Calculated properties

| Compound | Space group | Case | Theory | Result |
|---|---|---|---|---|
| monoclinic HgMg₂Se₃ | #9 | element: Hg | r2SCAN+rVV10, harmonic | first phonon band gap edge ratio from r2SCAN (upper/lower, 1 when there is no gap) 1.54; r2SCAN ZPE 30.2 meV per atom; DFT (r2SCAN) vibrational entropy at T = 298 K 229.8 J/(mol K); r2SCAN Hg-projected mean phonon frequency ⟨ω⟩ 59 cm⁻¹; Hg-sublattice mean force constant at the r2SCAN level 69 N/m |
| rhombohedral Pt₆Sc₂B | #166 | - | r2SCAN, harmonic | first phonon band gap edge ratio from r2SCAN (upper/lower, 1 when there is no gap) 2.17; r2SCAN ZPE 32.5 meV per atom; DFT (r2SCAN) vibrational entropy at T = 298 K 330.3 J/(mol K) |
| Zr2MoIn | P4/mmm | - | r2SCAN, harmonic | first phonon band gap edge ratio from r2SCAN (upper/lower, 1 when there is no gap) 1; r2SCAN ZPE 27.4 meV per atom; DFT (r2SCAN) vibrational entropy at T = 298 K 142.8 J/(mol K) |
| tetragonal Cu₂SrO₄ | #88 | - | r2SCAN+rVV10, harmonic | first phonon band gap edge ratio from r2SCAN (upper/lower, 1 when there is no gap) 1.15; r2SCAN ZPE 67.1 meV per atom; DFT (r2SCAN) vibrational entropy at T = 298 K 133.7 J/(mol K) |
| liberite (BeLi₂SiO₄) | - | element: Li | r2SCAN+rVV10, harmonic | first phonon band gap edge ratio from r2SCAN (upper/lower, 1 when there is no gap) 1.1; r2SCAN ZPE 98.9 meV per atom; DFT (r2SCAN) vibrational entropy at T = 298 K 85.6 J/(mol K); r2SCAN Li-projected mean phonon frequency ⟨ω⟩ 442 cm⁻¹; Li-sublattice mean force constant at the r2SCAN level 85 N/m; RMS displacement of Li along one axis at 0 K (r2SCAN) 0.0776 Å |
| hexagonal HfNa₂F₆ | #189 | - | r2SCAN, harmonic | first phonon band gap edge ratio from r2SCAN (upper/lower, 1 when there is no gap) 1; r2SCAN ZPE 51.0 meV per atom; DFT (r2SCAN) vibrational entropy at T = 298 K 213.3 J/(mol K); harmonic vibrational heat capacity per unit volume at 298 K calculated with r2SCAN 3.17 MJ/(m³·K) |
| tetragonal AlTlRh₂ | #123 | - | r2SCAN, harmonic | first phonon band gap edge ratio from r2SCAN (upper/lower, 1 when there is no gap) 1.36; r2SCAN ZPE 30.5 meV per atom; DFT (r2SCAN) vibrational entropy at T = 298 K 140.4 J/(mol K) |
| orthorhombic Cu₂TlSbS₄ | #40 | element: Tl | r2SCAN, harmonic | first phonon band gap edge ratio from r2SCAN (upper/lower, 1 when there is no gap) 1.12; r2SCAN ZPE 29.7 meV per atom; DFT (r2SCAN) vibrational entropy at T = 298 K 309.6 J/(mol K); r2SCAN Tl-projected mean phonon frequency ⟨ω⟩ 40 cm⁻¹; Tl-sublattice mean force constant at the r2SCAN level 23 N/m; RMS displacement of Tl along one axis at 0 K (r2SCAN) 0.048 Å |
| rhombohedral Cr₃Mg₁₆S₁₉ | #146 | - | harmonic phonons (r2SCAN, with PBEsol+U's Born charges) | first phonon band gap edge ratio from r2SCAN (upper/lower, 1 when there is no gap) 1; r2SCAN ZPE 41.3 meV per atom; DFT (r2SCAN) vibrational entropy at T = 298 K 980 J/(mol K); harmonic heat capacity CV at 298 K (r2SCAN) 855 J/(mol K) |
| trigonal Tc₂RhO₆ | #162 | - | r2SCAN, harmonic | first phonon band gap edge ratio from r2SCAN (upper/lower, 1 when there is no gap) 1.12; r2SCAN ZPE 78.2 meV per atom; DFT (r2SCAN) vibrational entropy at T = 298 K 138.6 J/(mol K) |
| monoclinic Zr₅As₂Te₄ | #12 | - | r2SCAN+rVV10, harmonic | first phonon band gap edge ratio from r2SCAN (upper/lower, 1 when there is no gap) 1.14; r2SCAN ZPE 26.9 meV per atom; DFT (r2SCAN) vibrational entropy at T = 298 K 408 J/(mol K) |
| Al2GeSe | I-42d | - | r2SCAN, harmonic | first phonon band gap edge ratio from r2SCAN (upper/lower, 1 when there is no gap) 1.22; r2SCAN ZPE 40.5 meV per atom; DFT (r2SCAN) vibrational entropy at T = 298 K 116.4 J/(mol K) |
| orthorhombic V₂NbC | #63 | - | r2SCAN, harmonic | first phonon band gap edge ratio from r2SCAN (upper/lower, 1 when there is no gap) 1.07; r2SCAN ZPE 59.5 meV per atom; DFT (r2SCAN) vibrational entropy at T = 298 K 75.2 J/(mol K) |
| monoclinic Tm₂C₂Te | #12 | - | r2SCAN+rVV10, harmonic | first phonon band gap edge ratio from r2SCAN (upper/lower, 1 when there is no gap) 1.73; r2SCAN ZPE 54.7 meV per atom; DFT (r2SCAN) vibrational entropy at T = 298 K 153.0 J/(mol K) |
| cubic IrGe₂ | #225 | - | r2SCAN, harmonic | first phonon band gap edge ratio from r2SCAN (upper/lower, 1 when there is no gap) 1; r2SCAN ZPE 26.1 meV per atom; DFT (r2SCAN) vibrational entropy at T = 298 K 113.1 J/(mol K) |
| tetragonal Al₅GaSc₂ | #123 | element: Ga | r2SCAN, harmonic | first phonon band gap edge ratio from r2SCAN (upper/lower, 1 when there is no gap) 1; r2SCAN ZPE 43.5 meV per atom; DFT (r2SCAN) vibrational entropy at T = 298 K 196.8 J/(mol K); r2SCAN Ga-projected mean phonon frequency ⟨ω⟩ 139 cm⁻¹; Ga-sublattice mean force constant at the r2SCAN level 86 N/m; RMS displacement of Ga along one axis at 0 K (r2SCAN) 0.0432 Å |